## Ca23 K1 O32 Ta1 Zr3 (space group Amm2, #38)
r²SCAN0 results
unit cell volume (Z = 2): 1733 Å³

## Hf1 O4 Ti1 (space group I4̄m2, #119)
MACE-MPA-0 (machine-learned potential) results
unit cell volume: 156.2 Å³
number of atoms in the cell: 12

## In2 Si1 Te5 (space group P222₁, #17)
r²SCAN+rVV10 results
unit cell volume (32 atoms): 1115 Å³
volume per atom: 34.85 Å³

## Mg1 Pt2 Zr3 (space group P4/mmm, #123)
GGA-PBEsol results
unit cell volume (Z = 1): 113.4 Å³

## BeSiSe3 (space group I-42d)
r²SCAN+rVV10 results
unit cell volume (40 atoms): 846.4 Å³

## Mn3 Na2 O7 (space group P1̄, #2)
r²SCAN+U results
unit cell volume (24 atoms): 274.6 Å³

## Ba3 S1 Se2 (space group Immm, #71)
HISS results
unit cell volume (Z = 2): 421.3 Å³

## H1 Rb3 S2 (space group P2₁/c, #14)
r²SCAN+rVV10 results
unit cell volume: 734.6 Å³
number of atoms in the cell: 24
volume per atom: 30.61 Å³

## Ag1 Hf1 (space group P4/nmm, #129)
GGA-PBEsol results
unit cell volume (Z = 2): 75.12 Å³
volume per atom: 18.78 Å³

## H8 Sr1 Y2 (space group P4/mmm, #123)
GGA-PBEsol results
unit cell volume (11 atoms): 157.6 Å³

## WMo3O8 (space group Immm)
GGA-PBEsol results
unit cell volume: 262.1 Å³
number of formula units Z: 2
volume per atom: 10.92 Å³

## Cu2 O6 Si1 Sn1 (space group Pmm2, #25)
r²SCAN+D3(BJ) results
remark: not the ground state
unit cell volume: 117.4 Å³
number of atoms in the cell: 10